First-principles data

r2SCAN predicts that boron carbide (B₁₃C₂) has a reflectance (λ = 450 nm) of 14 %, a reflectance (λ = 550 nm) of 9 %, a reflectance (λ = 633 nm) of 18 % and a reflectance (λ = 650 nm) of 20 %.
HSE06 predicts that electrons in TaVO5 (space group P21/c) has a Seebeck coefficient at 600 K and a carrier concentration of 1e+18 cm⁻³ of -565 μV K⁻¹, a Seebeck coefficient at 600 K and a carrier concentration of 1e+19 cm⁻³ of -368 μV K⁻¹, a Seebeck coefficient at 600 K and a carrier concentration of 1e+20 cm⁻³ of -188 μV K⁻¹ and a Seebeck coefficient at 600 K and a carrier concentration of 1e+21 cm⁻³ of -37 μV K⁻¹.
r2SCAN predicts that cubic Ca₂ZrMnO₆ (space group Fm3̄m) (remark: not the ground state; doubtful) has an electron effective mass of 0.71 mₑ.
r2SCAN gives cubic YMnCo₄ (space group F4̄3m) a logarithmic volume derivative of the magnetic moment of 0.58 and a bulk modulus of elasticity of 138 GPa.
r2SCAN predicts that orthorhombic ScMn₁₀Si₂ (space group Cmcm) has a plasma frequency of 1.36 eV, a Fermi velocity v_F (rms) of 1.15 ×10⁵ m/s, a ρ·λ of 32.9 ×10⁻¹⁶ Ω m², a smallest intraband plasma frequency of 1.03 eV, a maximum plasma frequency of 1.51 eV and a resistivity–mean free path product along the best axis of 27.5 ×10⁻¹⁶ Ω m².
r2SCAN predicts that Zr3Rh2Cu (space group P4/mmm) has a ρλ figure of merit along the worst transport axis of 43.4 ×10⁻¹⁶ Ω m².
HSE06 gives SnPt3S8 (space group C2/m) (-2.4% biaxial strain in the (100) plane) a computed E_gap of 1.79 eV.
r2SCAN gives tetragonal LaPd₈Al₄ (space group I4/mmm) a n(Al 3p) per atom summed over filled states of 2.1 and an occupied Al 3p band center relative to the Fermi level of -3.79 eV.
r2SCAN gives a (001)-oriented surface of tetragonal CoCu₃Al₄ (space group P4/mmm) (terminated by a half-occupied layer of Cu, with Al, Cu, Al and Co beneath) a displacement of surface copper atoms away from the middle of the slab of -0.27 angstrom.
r²SCAN with HSE06 band edges predicts that the Zr self-interstitial (Zrᵢ) in triclinic Zr₂ON₂ (space group P1) (remark: further charges may be stable) has a no-phonon line energy for hole trapping by the defect in charge state +3 of 1.47 eV, a d_FC (hole capture, initial charge state +3) of 0.50 eV, a luminescence band maximum for radiative capture of a hole by the defect with charge +3 of 0.97 eV and a PL FWHM (300 K, hole capture, initial charge +3) of 0.46 eV.
PET-OMat-S (machine-learned potential) predicts that tetragonal ZrTiGe (space group I4/mmm) has a minimum optical phonon frequency ω_min at the Γ point (imaginary modes negative) of 116.7 cm⁻¹.
r2SCAN gives Ti4CuNi (space group P4/mmm) (at 8 GPa) a volumetric change of -4.990 %.